Computed values

monoclinic Ag₃MnPd₃O₈ in C2/m
functional: DFT (r2SCAN)
energy above hull: 99 meV/atom
cohesive energy: 3.78 eV/atom
states at Fermi level: 0.019 per eV per atom
unenhanced Sommerfeld coefficient: 0.8 mJ/(mol K²)
density: 6.73 g/cm³

HfNbAs in Pnma
functional: DFT (r2SCAN)
energy above hull: 0.0 meV/atom
cohesive energy: 6.11 eV/atom
states at Fermi level: 0.47 per eV per atom
unenhanced Sommerfeld coefficient: 3.36 mJ/(mol K²)
density: 10.7 g/cm³
formation energy with spin-orbit coupling: -0.892 eV/atom